ScPt2Cd (space group Fmmm, orthorhombic); r2SCAN; cell volume (Z = 4) 271.6 Å³
Be2TeSe (space group Cmmm, orthorhombic); r2SCAN+rVV10; unit cell volume 329.1 Å³; number of formula units Z 4